Simulation summary

When O6ScY3 (R-3, no. 148) is calculated with r²SCAN, the ∂Pa/∂T at constant strain at 300 K is 3.1 MPa/K, the temperature derivative of thermal pressure in the b direction at 300 K is 3.1 MPa/K and the c-axis thermal pressure coefficient at 300 K is 2.7 MPa/K.